{"compound": "mercury in a 400 nm film of Ga21In15N36 with a doping density of 3×10^16 cm^-3", "method": "VASP (PBE+U)", "open-circuit voltage [V]": 1.48}